Computed values

DFT (PBEsol) run on Hf3TiIn2C2 in P3m1 finished: electrical resistivity due to phonon scattering at 300 K along the least resistive direction, with spin-orbit interaction = 9.09 μΩ·cm, resistivity anisotropy ρ_max/ρ_min with SOC = 5.91, electrical resistivity due to phonon scattering at 77 K in the Ziman approximation, with spin-orbit interaction = 1.76 μΩ·cm, phonon-limited TCR at 300 K with SOC = 0.393 % per K, Drude scattering time τ at 300 K (with SOC) = 26.8 fs, PBEsol plasma energy including spin-orbit coupling = 3.81 eV